Within vdW-DF3-opt2, RhSi (rhodium monosilicide) (P2₁/c, no. 14) is found to have a volume of the unit cell of 106.4 Å³, a number of atoms in the cell of 8 and a volume per atom of 13.30 Å³.
Within MACE-MPA-0 (machine-learned potential), BaZrIr₆Si₄ (P6/mmm, no. 191) is found to have a unit-cell volume of 201.0 Å³ and a number of atoms in the cell of 12.